Computed values

Formula  Theory  Remark  Result
(Ta₂O₅)₀.₈₂(Al₂O₃)₀.₁₈ glass  r2SCAN with HSE06's shift  a learned potential made the glass  calculated E_Tauc 4.668 eV; n at 633 nm 2.043
(HfO₂)₀.₉₄₇(Y₂O₃)₀.₀₅₃ glass  r2SCAN with HSE06's shift  a learned potential made the glass  calculated E_Tauc 5.43 eV; n at 633 nm 2.098
(Al₂O₃)₀.₄₃₁(Y₂O₃)₀.₁₉₅(HfO₂)₀.₃₇₄ glass  r2SCAN with HSE06's shift  a learned potential made the glass  calculated E_Tauc 5.774 eV; n at 633 nm 1.856
amorphous Hf37Ti29Si17Y17 oxide  r2SCAN with HSE06's shift  a learned potential made the glass  calculated E_Tauc 4.404 eV; n at 633 nm 2.054
Ge₃₂As₇Se₆₁ glass (at.%)  r2SCAN with HSE06's shift  a learned potential made the glass; this method failed a lab check: Tauc gap, between like materials  calculated E_Tauc 1.526 eV
amorphous Ge31Sb23Se25Te21  r2SCAN with HSE06's shift  a learned potential made the glass; this method failed a lab check: Tauc gap, between like materials  calculated E_Tauc 0.487 eV
(Al₂O₃)₀.₃₇₉(BaO)₀.₃₄₅(ZrO₂)₀.₂₇₆ glass  r2SCAN with HSE06's shift  a learned potential made the glass  calculated E_Tauc 5.51 eV; n at 633 nm 1.774
(SiO₂)₀.₉₃(ZrO₂)₀.₀₇ glass  r2SCAN with HSE06's shift  a learned potential made the glass  calculated E_Tauc 5.841 eV; n at 633 nm 1.502
(SiO₂)₀.₆₂₄(GeO₂)₀.₃₁₇(B₂O₃)₀.₀₅₈ glass  r2SCAN with HSE06's shift  a learned potential made the glass  calculated E_Tauc 5.992 eV; n at 633 nm 1.499
(Ta₂O₅)₀.₄₆(SiO₂)₀.₅₄ glass  r2SCAN with HSE06's shift  a learned potential made the glass  calculated E_Tauc 4.925 eV; n at 633 nm 1.892
amorphous Nb61La39 oxide  r2SCAN with HSE06's shift  a learned potential made the glass  calculated E_Tauc 4.579 eV; n at 633 nm 2.093
amorphous titanium aluminum hafnium oxide (Al/(Ti+Al+Hf) = 0.37, Hf/(Ti+Al+Hf) = 0.24)  r2SCAN with HSE06's shift  a learned potential made the glass  calculated E_Tauc 4.189 eV; n at 633 nm 2.069
Si₀.₅₃Al₀.₁₉Y₀.₁₈Zr₀.₁O₁.₁₀₅N₀.₄₇₃ glass  r2SCAN with HSE06's shift  a learned potential made the glass  calculated E_Tauc 4.07 eV; n at 633 nm 1.902
(SiO₂)₀.₈₀₆(Na₂O)₀.₀₇₅(TiO₂)₀.₁₁₈ glass  r2SCAN with HSE06's shift  a learned potential made the glass  calculated E_Tauc 5.286 eV; n at 633 nm 1.547
(ZrO₂)₀.₅₁₃(TiO₂)₀.₄₆₂(Bi₂O₃)₀.₀₂₆ glass  r2SCAN with HSE06's shift  a learned potential made the glass  calculated E_Tauc 4.11 eV; n at 633 nm 2.336